First-principles data

[r²SCAN+U] orthorhombic BeCoAlO4 in Pnma: unit-cell volume (Z = 4) = 227.6 Å³
[r2SCAN] tetragonal LiNiPd2 in P4mm: unit-cell volume = 105.3 Å³, number of formula units Z = 2, volume per atom = 13.16 Å³
[r2SCAN] tetragonal ScMg6Zr in P4/mmm: unit-cell volume (Z = 1) = 180.0 Å³, volume per atom = 22.50 Å³
[r2SCAN] rhombohedral SrPd4O8 in R-3m: unit-cell volume (hexagonal axes, Z = 3) = 594.8 Å³
[r²SCAN+U] orthorhombic Sr5Co2Fe2O11 in Immm: unit-cell volume = 532.8 Å³, number of atoms in the cell = 40
[HISS] cubic MnZn3O4 in P-43m: unit-cell volume (8 atoms) = 96.75 Å³
[PBEsol] CrBe2 in P63/mmc: unit-cell volume (Z = 4) = 104.2 Å³
[r²SCAN+U] Cr2VO5 in Cc: unit-cell volume = 320.6 Å³, number of formula units Z = 4
[r2SCAN] TiWN2 in P4/mmm: unit-cell volume = 39.16 Å³, number of formula units Z = 1
[LAK] A15 Nb3Au: unit-cell volume = 147.9 Å³, number of formula units Z = 2
[PBEsol] orthorhombic Cd2BiPO6 in Cmc2_1: unit-cell volume = 534.7 Å³, number of atoms in the cell = 40, volume per atom = 13.37 Å³
[PBE+D3(BJ)] Bi4SeS5 in Pm: unit-cell volume = 259.6 Å³, number of formula units Z = 1
[r2SCAN] BiScTe2 in R-3m: unit-cell volume (hexagonal axes) = 363.6 Å³, number of atoms in the cell = 12, volume per atom = 30.30 Å³
[r2SCAN] tetragonal MgGa2Ge2 in I4/mmm: unit-cell volume = 202.5 Å³, number of formula units Z = 2
[LDA] orthorhombic La2S2Te in Immm: unit-cell volume (Z = 2) = 340.4 Å³
[vdW-DF2] orthorhombic Pd6CuAu2Zn3 in Cmmm: unit-cell volume = 402.9 Å³, number of atoms in the cell = 24
[r2SCAN] trigonal PtAgC in P-3: unit-cell volume = 1014 Å³, number of atoms in the cell = 72
[HSE06+D3] orthorhombic Tl2PdSe2 in Pbam: unit-cell volume (Z = 2) = 244.2 Å³
[HSE06] orthorhombic Ca5Ga6O14 in Cmc2_1: unit-cell volume = 1366 Å³, number of formula units Z = 4, volume per atom = 13.66 Å³
[r²SCAN+rVV10] triclinic BaAgCu2Cl6 in P-1: unit-cell volume = 484.2 Å³, number of atoms in the cell = 20, volume per atom = 24.21 Å³
[r2SCAN] rhombohedral SrMg2Zn2Ga2 in R-3m: unit-cell volume (hexagonal axes, Z = 3) = 445.2 Å³
[mBEEF] W2AgRh in Pmm2: unit-cell volume (Z = 1) = 59.77 Å³, volume per atom = 14.94 Å³
[EAM (force field)] trigonal WCoAl in P3_112: unit-cell volume = 135.8 Å³, number of atoms in the cell = 9
[HSE06+D3] phenacite-type trigermanium tetranitride: unit-cell volume = 169.4 Å³, number of formula units Z = 2, volume per atom = 12.10 Å³
[r²SCAN+U] cubic Mg3NiO4 in Pm-3m: unit-cell volume = 74.16 Å³, number of formula units Z = 1, volume per atom = 9.270 Å³
[r²SCAN+rVV10] rhombohedral dialuminum trisulfide (Al2S3) in R-3c: unit-cell volume (hexagonal axes) = 513.9 Å³, number of atoms in the cell = 30
[r2SCAN] Cs2SnH6 in P-3m1: unit-cell volume = 164.4 Å³, number of formula units Z = 1
[PBE] Pr3CoGe2 in Pnma: unit-cell volume = 598.8 Å³, number of formula units Z = 4
[revPBE+D3(BJ)] hcp zinc metal in P6_3/mmc: unit-cell volume = 28.00 Å³, number of atoms in the cell = 2
[PET-OMat-S (machine-learned potential)] monoclinic LiMgSc8Au2Zn4 in P2/m: unit-cell volume (Z = 1) = 316.5 Å³, volume per atom = 19.78 Å³
[r²SCAN+U+rVV10] cubic Mn2Ge3O8 in P4_332: unit-cell volume = 584.5 Å³, number of formula units Z = 4, volume per atom = 11.24 Å³
[r²SCAN+D4] S2O3F4 in P-1: unit-cell volume (Z = 2) = 255.4 Å³